Computed values

- trigonal ReZn [No. 164]: r2SCAN E_f 0.00 eV atom⁻¹